compound & symmetry & functional & volume of the unit cell (20 atoms) [Å³] \\
\hline
K$_5$H$_4$Cl & Immm, no. 71 & PBEsol+D3 & 478.8 \\